{"compound": "La₇Sb", "space_group": "Fm-3m", "method": "r²SCAN", "bulk modulus [GPa]": 33}
{"compound": "Cs₄In₃AlSi₂P₈", "space_group": "C2", "method": "r2SCAN+rVV10", "bulk modulus [GPa]": 33}
{"compound": "hcp zinc metal", "method": "r²SCAN", "bulk modulus [GPa]": 80, "lab value": "bulk modulus 72 GPa (hcp)"}
{"compound": "Ti₄SiC₂", "space_group": "Cmcm", "method": "r²SCAN", "bulk modulus [GPa]": 189}
{"compound": "LiCa₄B₃N₆", "space_group": "Im-3m", "method": "r²SCAN", "bulk modulus [GPa]": 92}
{"compound": "LaNi₃Rh₂", "space_group": "Cmmm", "method": "r²SCAN", "bulk modulus [GPa]": 169}
{"compound": "Sr₄PtO₆", "space_group": "R-3c", "method": "r²SCAN", "bulk modulus [GPa]": 105}
{"compound": "cubic zinc telluride", "system": "using the r2SCAN-rVV10 relaxed structure", "method": "RPA", "bulk modulus [GPa]": 54, "lab value": "bulk modulus 51 GPa (zincblende)"}
{"compound": "Y₃Ni₂AuIn₃", "space_group": "P-62m", "method": "PBEsol", "bulk modulus [GPa]": 96}
{"compound": "VRu2Zn", "space_group": "P4/mmm", "method": "HSE06", "bulk modulus [GPa]": 238}
{"compound": "CuGa₃P₂Te₂", "space_group": "P-4m2", "method": "PBEsol", "bulk modulus [GPa]": 69}
{"compound": "V₅W₂Cr", "space_group": "I4/mmm", "method": "r²SCAN", "bulk modulus [GPa]": 207}
{"compound": "VSi2P4", "space_group": "R3m", "method": "r²SCAN", "bulk modulus [GPa]": 39}
{"compound": "CaSc₄Au₅", "space_group": "P4/mmm", "method": "r²SCAN", "bulk modulus [GPa]": 99}
{"compound": "LiNb3O8", "space_group": "P21/c", "method": "r²SCAN", "bulk modulus [GPa]": 106}
{"compound": "Ba2Bi3", "space_group": "Immm", "method": "r²SCAN", "bulk modulus [GPa]": 35}
{"compound": "K₃Mn₂O₈", "space_group": "R-3m", "method": "r2SCAN+U", "bulk modulus [GPa]": 33}
{"compound": "TaNiPd₂", "space_group": "I4/mmm", "method": "r²SCAN", "bulk modulus [GPa]": 235}
{"compound": "copper(II) molybdate-III", "method": "r²SCAN", "bulk modulus [GPa]": 106, "lab value": "bulk modulus 68 GPa (γ, third-order Birch-Murnaghan fit, B' = 3.1, high-pressure powder XRD)"}
{"compound": "La5Ir4Sn10", "space_group": "P4/mbm", "method": "r²SCAN", "bulk modulus [GPa]": 94}
{"compound": "Zr2CoNi3Si4", "space_group": "P-4m2", "method": "r²SCAN", "bulk modulus [GPa]": 186}
{"compound": "Sc₃CoIn", "space_group": "P6₃/mmc", "method": "MACE-MPA-0 (machine-learned potential)", "bulk modulus [GPa]": 61}
{"compound": "Ir₄Pt", "space_group": "I4/m", "method": "r²SCAN", "bulk modulus [GPa]": 356}
{"compound": "CoAg₃", "space_group": "P4/nmm", "method": "r²SCAN", "bulk modulus [GPa]": 118}